formula, space group, method, result
Y2Ni4Ga3, "Cmce, orthorhombic", r2SCAN, volume of the unit cell (Z = 4) 555.8 Å³
PtPd8As2, "C2/m, monoclinic", r2SCAN, unit cell volume (Z = 2) 336.6 Å³; volume per atom 15.30 Å³
Ti4CuInN2, P-6m2, optPBE-vdW, unit cell volume (Z = 1) 109.5 Å³; volume per atom 13.68 Å³
Dy2PdGeO6, "C2/c, monoclinic", r2SCAN, cell volume V (Z = 8) 1030 Å³
CaCu2Te2, P-3m1, r2SCAN, conventional cell volume 119.4 Å³; number of formula units Z 1; volume per atom 23.88 Å³
TaFeNi2, "I4/mmm, tetragonal", PET-OMat-S (machine-learned potential), cell volume (8 atoms) 99.98 Å³; volume per atom 12.50 Å³
CoNiSn4, "R-3m, rhombohedral", BEEF-vdW, "cell volume V (hexagonal axes, Z = 3) 373.4 Å³"
V3PdCu, I4mm, PET-OMat-S (machine-learned potential), cell volume V (Z = 2) 134.8 Å³; volume per atom 13.48 Å³
LiTl(NO3)2, "C2/c, monoclinic", r2SCAN, unit cell volume 524.4 Å³; number of atoms in the cell 40
Ca2Zn3In, "Cm, monoclinic", PBEsol, cell volume V (Z = 2) 259.6 Å³
TiIrCoCu, "Pmmm, orthorhombic", MACE-MPA-0 (machine-learned potential), unit cell volume (4 atoms) 52.26 Å³
Nb3S2, "I4/mmm, tetragonal", r²SCAN+D3(BJ), cell volume V 168.4 Å³; number of formula units Z 2; volume per atom 16.84 Å³
ordered Ge1.5Sn1.5N4, "P-6, hexagonal", PBEsol, unit cell volume (14 atoms) 198.7 Å³; volume per atom 14.20 Å³
La3CaMg2, P4/mmm, r2SCAN, volume of the unit cell 206.8 Å³; number of formula units Z 1; volume per atom 34.46 Å³
Re3MoO12, "P4/mmm, tetragonal", PBEsol, volume of the conventional unit cell 211.4 Å³; number of formula units Z 1
Sc6PtAuIn4, I4/mmm, HSE06, unit cell volume 511.0 Å³; number of formula units Z 2